Simulation summary

DFT-LDA gives hexagonal SrCd<sub>5</sub> (No. 191) a lowest optical phonon at the zone centre (negative if imaginary) of 30.71 cm⁻¹. GGA-PBEsol predicts that cubic Ba<sub>3</sub>NF<sub>3</sub> (No. 221) (remark: doubtful: two programs disagree under PBEsol) has a lowest optical phonon at the zone centre (negative if imaginary) of -195.5 cm⁻¹. r²SCAN predicts that rhombohedral In<sub>4</sub>GaAsSb<sub>4</sub> (No. 160) (at 3 gigapascals) has a lowest optical phonon at the zone centre (negative if imaginary) of 25.85 cm⁻¹. GGA-PBEsol predicts that tetragonal Sb<sub>2</sub>CrO<sub>2</sub>Se<sub>3</sub> (No. 139) has a lowest optical phonon at the zone centre (negative if imaginary) of 32.77 cm⁻¹.